At the r²SCAN level, AgBi<sub>3</sub>S<sub>5</sub> [C2/m, no. 12] shows a second-order elastic constant C<sub>46</sub> of 0.4 GPa.

According to r²SCAN, Y2Rh2Ir3B4 [Fmmm] has a second-order elastic constant C<sub>11</sub> of 448 GPa, a second-order elastic constant C<sub>12</sub> of 119 GPa, a second-order elastic constant C<sub>13</sub> of 119 GPa, a second-order elastic constant C<sub>22</sub> of 328 GPa, a second-order elastic constant C<sub>23</sub> of 167 GPa and a second-order elastic constant C<sub>33</sub> of 418 GPa.

According to r²SCAN+rVV10, Sn<sub>6</sub>Se<sub>5</sub>S [C2/m, no. 12] has a second-order elastic constant C<sub>46</sub> of 22.7 GPa.

According to r²SCAN, NiRhPtAl [I-4m2, no. 119] has a second-order elastic constant C<sub>11</sub> of 315 GPa, a second-order elastic constant C<sub>12</sub> of 139 GPa, a second-order elastic constant C<sub>13</sub> of 195 GPa, a second-order elastic constant C<sub>33</sub> of 264 GPa, a second-order elastic constant C<sub>44</sub> of 128 GPa and a second-order elastic constant C<sub>66</sub> of 113 GPa.

According to r²SCAN, V6WSi [Pm-3] has a second-order elastic constant C<sub>11</sub> of 317 GPa, a second-order elastic constant C<sub>12</sub> of 156 GPa and a second-order elastic constant C<sub>44</sub> of 86.1 GPa.

According to r²SCAN, ScPt2Si3 [C2/m] has a second-order elastic constant C<sub>46</sub> of -3.6 GPa.

According to r²SCAN, Y<sub>4</sub>CoTe [Pnma, no. 62] has a second-order elastic constant C<sub>44</sub> of 42.6 GPa, a second-order elastic constant C<sub>55</sub> of 20.7 GPa and a second-order elastic constant C<sub>66</sub> of 41.6 GPa.

At the r²SCAN level, NdHO [P4/nmm, no. 129] shows a second-order elastic constant C<sub>11</sub> of 198 GPa, a second-order elastic constant C<sub>12</sub> of 76.9 GPa, a second-order elastic constant C<sub>13</sub> of 71.0 GPa, a second-order elastic constant C<sub>33</sub> of 185 GPa, a second-order elastic constant C<sub>44</sub> of 59.5 GPa and a second-order elastic constant C<sub>66</sub> of 66.1 GPa.

At the r²SCAN level, SrCa<sub>3</sub>S<sub>4</sub> [Cmmm, no. 65] shows a second-order elastic constant C<sub>11</sub> of 111 GPa, a second-order elastic constant C<sub>12</sub> of 22.7 GPa, a second-order elastic constant C<sub>13</sub> of 43.4 GPa, a second-order elastic constant C<sub>22</sub> of 131 GPa, a second-order elastic constant C<sub>23</sub> of 23.0 GPa and a second-order elastic constant C<sub>33</sub> of 110 GPa.

According to r²SCAN+rVV10, SnGeSe<sub>2</sub> [Pmc2<sub>1</sub>, no. 26] has a second-order elastic constant C<sub>11</sub> of 81.5 GPa, a second-order elastic constant C<sub>12</sub> of 32.1 GPa, a second-order elastic constant C<sub>13</sub> of 12.2 GPa, a second-order elastic constant C<sub>22</sub> of 36.4 GPa, a second-order elastic constant C<sub>23</sub> of 14.1 GPa and a second-order elastic constant C<sub>33</sub> of 54.2 GPa.

According to r²SCAN+rVV10, TcO2F3 [P-1] has a second-order elastic constant C<sub>24</sub> of 2.5 GPa, a second-order elastic constant C<sub>25</sub> of -0.1 GPa, a second-order elastic constant C<sub>26</sub> of 1.4 GPa, a second-order elastic constant C<sub>34</sub> of 0.3 GPa, a second-order elastic constant C<sub>35</sub> of 0.9 GPa and a second-order elastic constant C<sub>36</sub> of 2.5 GPa.

According to r²SCAN, Ta<sub>8</sub>W<sub>2</sub>Mo [C2/m, no. 12] has a second-order elastic constant C<sub>11</sub> of 359 GPa, a second-order elastic constant C<sub>12</sub> of 163 GPa, a second-order elastic constant C<sub>13</sub> of 167 GPa, a second-order elastic constant C<sub>22</sub> of 322 GPa, a second-order elastic constant C<sub>23</sub> of 179 GPa and a second-order elastic constant C<sub>33</sub> of 327 GPa.

According to r²SCAN, Ag<sub>5</sub>BiSe<sub>5</sub> [C2/m, no. 12] has a second-order elastic constant C<sub>44</sub> of 12.3 GPa, a second-order elastic constant C<sub>55</sub> of 22.2 GPa, a second-order elastic constant C<sub>66</sub> of 12.4 GPa, a second-order elastic constant C<sub>15</sub> of -4.4 GPa, a second-order elastic constant C<sub>25</sub> of 2.5 GPa and a second-order elastic constant C<sub>35</sub> of 12.1 GPa.

At the r²SCAN level, Pt<sub>2</sub>ZnGa [P4/mmm, no. 123] shows a second-order elastic constant C<sub>11</sub> of 277 GPa, a second-order elastic constant C<sub>12</sub> of 178 GPa, a second-order elastic constant C<sub>13</sub> of 157 GPa, a second-order elastic constant C<sub>33</sub> of 267 GPa, a second-order elastic constant C<sub>44</sub> of 58.8 GPa and a second-order elastic constant C<sub>66</sub> of 127 GPa.

At the r²SCAN level, VMnCo<sub>4</sub>Ga<sub>2</sub> [R-3m, no. 166] shows a second-order elastic constant C<sub>11</sub> of 346 GPa, a second-order elastic constant C<sub>12</sub> of 125 GPa, a second-order elastic constant C<sub>13</sub> of 91.2 GPa, a second-order elastic constant C<sub>33</sub> of 395 GPa, a second-order elastic constant C<sub>44</sub> of 91.5 GPa and a second-order elastic constant C<sub>14</sub> of -38.1 GPa.

According to r²SCAN, Ba<sub>2</sub>LaNbO<sub>6</sub> [Fm-3m, no. 225] has a second-order elastic constant C<sub>11</sub> of 261 GPa, a second-order elastic constant C<sub>12</sub> of 69.1 GPa and a second-order elastic constant C<sub>44</sub> of 26.9 GPa.

According to r²SCAN+U+rVV10, CsFeCl4 [Pnma] has a second-order elastic constant C<sub>11</sub> of 19.5 GPa, a second-order elastic constant C<sub>12</sub> of 11.4 GPa, a second-order elastic constant C<sub>13</sub> of 8.6 GPa, a second-order elastic constant C<sub>22</sub> of 22.3 GPa, a second-order elastic constant C<sub>23</sub> of 7.0 GPa and a second-order elastic constant C<sub>33</sub> of 18.7 GPa.

At the r²SCAN level, ZrMn<sub>6</sub>GaSn<sub>5</sub> [P-6m2, no. 187] shows a second-order elastic constant C<sub>11</sub> of 134 GPa, a second-order elastic constant C<sub>12</sub> of 28.2 GPa, a second-order elastic constant C<sub>13</sub> of 34.5 GPa, a second-order elastic constant C<sub>33</sub> of 176 GPa and a second-order elastic constant C<sub>44</sub> of 54.2 GPa.

At the r²SCAN level, Ti2NiAl [I4/mmm] shows a second-order elastic constant C<sub>11</sub> of 206 GPa, a second-order elastic constant C<sub>12</sub> of 105 GPa, a second-order elastic constant C<sub>13</sub> of 108 GPa, a second-order elastic constant C<sub>33</sub> of 172 GPa, a second-order elastic constant C<sub>44</sub> of 108 GPa and a second-order elastic constant C<sub>66</sub> of 61.1 GPa.

At the r²SCAN level, YSc(AsO<sub>4</sub>)<sub>2</sub> [I-4m2, no. 119] shows a second-order elastic constant C<sub>11</sub> of 254 GPa, a second-order elastic constant C<sub>12</sub> of 48.8 GPa, a second-order elastic constant C<sub>13</sub> of 103 GPa, a second-order elastic constant C<sub>33</sub> of 343 GPa, a second-order elastic constant C<sub>44</sub> of 73.7 GPa and a second-order elastic constant C<sub>66</sub> of 26.3 GPa.

According to r²SCAN, Ti<sub>6</sub>C<sub>5</sub>O [C2/m, no. 12] has a second-order elastic constant C<sub>11</sub> of 517 GPa, a second-order elastic constant C<sub>12</sub> of 126 GPa, a second-order elastic constant C<sub>13</sub> of 126 GPa, a second-order elastic constant C<sub>22</sub> of 528 GPa, a second-order elastic constant C<sub>23</sub> of 126 GPa and a second-order elastic constant C<sub>33</sub> of 525 GPa.

According to r²SCAN, Ca<sub>2</sub>AlSn<sub>2</sub> [C2/m, no. 12] has a second-order elastic constant C<sub>46</sub> of -10.1 GPa.

At the r²SCAN+U level, MgMnO(PO<sub>4</sub>) [Cc, no. 9] shows a second-order elastic constant C<sub>44</sub> of 57.8 GPa, a second-order elastic constant C<sub>55</sub> of 65.3 GPa, a second-order elastic constant C<sub>66</sub> of 63.5 GPa, a second-order elastic constant C<sub>15</sub> of 18.3 GPa, a second-order elastic constant C<sub>25</sub> of 32.6 GPa and a second-order elastic constant C<sub>35</sub> of -17.2 GPa.

According to r²SCAN, Ca2Ag3Sn2 [C2/m] has a second-order elastic constant C<sub>11</sub> of 81.8 GPa, a second-order elastic constant C<sub>12</sub> of 39.3 GPa, a second-order elastic constant C<sub>13</sub> of 39.2 GPa, a second-order elastic constant C<sub>22</sub> of 97.2 GPa, a second-order elastic constant C<sub>23</sub> of 39.5 GPa and a second-order elastic constant C<sub>33</sub> of 94.0 GPa.